DFT results

| formula | symmetry | case | functional | result |
|---|---|---|---|---|
| Ca<sub>3</sub>MgRh<sub>4</sub>N<sub>4</sub> | #139 | - | DFT (PBEsol) | D(E) averaged from about 0.4 eV below to about 0.4 eV above E<sub>F</sub> 0.478 states/eV per atom; highest phonon frequency at q = 0 for the cell used in the calculation 819.5 cm^-1; alloy formation enthalpy from the P4/mmm parent compounds CaRhN and MgRhN 36.57 meV per atom |
| Zr<sub>3</sub>Co<sub>2</sub>In<sub>3</sub> | #157 | In<sub>Co</sub><sup>0</sup>, calculated in a cell of 24 atoms | DFT (PBEsol) | D(E) averaged from about 0.4 eV below to about 0.4 eV above E<sub>F</sub> 0.564 states/eV per atom |